| Compound | Symmetry | Method | Remark | Net moment per formula unit [μB] |
|---|---|---|---|---|
| ullmannite-type NiSbSe | - | DFT (r2SCAN) | - | 0.00 |
| LiCu3VTe4 | P-43m | DFT (r2SCAN) | - | 1.00 |
| CaCu2GeTe4 | I-42m | hybrid DFT (HSE06) | - | 0.00 |
| Hf3TaFe8 | P3m1 | DFT (r2SCAN) | - | 15.26 |
| Nb3W5 | R3m | DFT (r2SCAN) | - | 0.00 |
| Li2SrCu2N2 | P4/mbm | DFT (r2SCAN) | - | 0.00 |
| NaTl3F6 | Fm-3m | DFT (r2SCAN) | - | 0.00 |
| ZnSn2Sb3 | P-4m2 | r²SCAN+rVV10 | - | 0.00 |
| beta'-Mo9O26 | - | r²SCAN+U | the magnetic order is undecided | 0.00 |
| Sc2Ni2Cl | R-3m | DFT (r2SCAN) | - | 0.00 |
| AgS2 | Pbcm | r²SCAN+rVV10 | - | 0.00 |
| KPbSb | P6_3mc | DFT (r2SCAN) | - | 0.00 |
| BaAl2As2 | P6_3/mmc | DFT-LDA | - | 0.00 |
| CoPt2In3 | P-3m1 | PBEsol+SOC | another spin order may be lower | 1.16 |
| CaGe3Sb3Te | P4/mmm | DFT (r2SCAN) | the magnetic order is undecided | 0.4 |
| RuPtO4 | Cmmm | optB86b-vdW | - | 0.45 |
| Na3PaNp2Te6 | C2/m | r²SCAN+rVV10 | - | 10.00 |
| Bi2FeAlO6 | R-3 | DFT (PBE) | another spin order may be lower | 5.0 |
| RuSi | P4/nmm | r²SCAN+rVV10 | - | 0.00 |
| spinel MnFe2O4 | - | DFT (PBEsol) | - | 5.00 |
| Ba2CoO3I | P4/nmm | r²SCAN+U+rVV10 | - | 0.00 |
| Fe3SnGe | R-3m | DFT (r2SCAN) | - | 7.14 |
| KAg11V12F72 | C2/m | DFT (r2SCAN) | - | 0.00 |
| Fe5Co6Ga | Cmmm | DFT (PBEsol) | another spin order may be lower | 23.13 |